DFT results

| formula | space group | system | theory | remark | heat of solution at saturation [eV] | change of volume [Å³ per solute atom] | solute moment [μB] |
|---|---|---|---|---|---|---|---|
| chalcopyrite InCuSe2 | I-42d | single platinum impurity atom | DFT-r2SCAN | it replaces In | 1.50 | -13.1 | 0.5 |